cubic TiGe in #216 by PET-OMat-S (machine-learned potential) → volume of the conventional unit cell 199.9 Å³, number of formula units Z 4, volume per atom 24.99 Å³
Ni2CuSn in Fm-3m by LDA → volume of the conventional unit cell (Z = 4) 199.4 Å³, volume per atom 12.46 Å³
rhombohedral DyNaSeS in #160 by r2SCAN → unit cell volume (hexagonal axes) 287.9 Å³, number of formula units Z 3
hexagonal MoO3 in #191 by r2SCAN → volume of the unit cell 42.33 Å³, number of atoms in the cell 4
trigonal MnMgTeO6 in #149 by mBEEF (remark: not the ground state) → unit cell volume 97.38 Å³, number of atoms in the cell 9, volume per atom 10.82 Å³
ScGa2 in P21/m by HISS → volume of the unit cell (6 atoms) 110.0 Å³
CoTa2O6 in Fddd by r²SCAN+U → cell volume V (Z = 8) 908.6 Å³
hexagonal AlTi3 in #194 by PBEsol → conventional cell volume 129.1 Å³, number of atoms in the cell 8
BaPt2SnBi in P21/m by r2SCAN → unit cell volume 253.1 Å³, number of formula units Z 2, volume per atom 25.31 Å³
PbAl2TiO6 in P-3m1 by PBE+D3(BJ) → volume of the unit cell 113.3 Å³, number of formula units Z 1
monoclinic InRuZr2 in #10 by r2SCAN → unit cell volume (Z = 1) 79.76 Å³
Zr6GaSi in P-6m2 by r2SCAN → cell volume V (Z = 1) 162.1 Å³
ZnY2S4 thiospinel by r2SCAN → conventional cell volume (56 atoms) 1322 Å³
trigonal Hf4Mg2CN in #164 by rev-vdW-DF2 → volume of the unit cell (Z = 1) 142.0 Å³, volume per atom 17.75 Å³
monoclinic Ni2Pd2CoMn in #10 by HISS (remark: doubtful: the cell isn't fully relaxed) → unit cell volume 82.70 Å³, number of formula units Z 1
trigonal GaCuS2 in #156 by SevenNet-l3i5 (machine-learned potential) → volume of the unit cell 77.16 Å³, number of atoms in the cell 4
orthorhombic Mg2BaO3 in #71 by optB86b-vdW → unit cell volume 159.0 Å³, number of formula units Z 2
triclinic Sn13Zr5O36 in #2 by r2SCAN → volume of the unit cell 652.9 Å³, number of formula units Z 1
orthorhombic MnYAsTe in #59 by r²SCAN+rVV10 → unit cell volume 199.5 Å³, number of atoms in the cell 8
trigonal Mo2CF2 in #164 by r²SCAN+rVV10 → volume of the unit cell 59.10 Å³, number of formula units Z 1
monoclinic Tl4CsBr5 in #12 by r²SCAN+rVV10 → cell volume 649.4 Å³, number of formula units Z 2
trigonal Be5MgS2Te4 in #156 by PBEsol → unit cell volume 250.3 Å³, number of atoms in the cell 12
α-PbO2-type SnO2 in #60 by vdW-DF3-opt2 → volume of the conventional unit cell 145.5 Å³, number of formula units Z 4, volume per atom 12.13 Å³
tetragonal Ga2Se2Te in #109 by PBEsol → volume of the conventional unit cell 566.1 Å³, number of atoms in the cell 20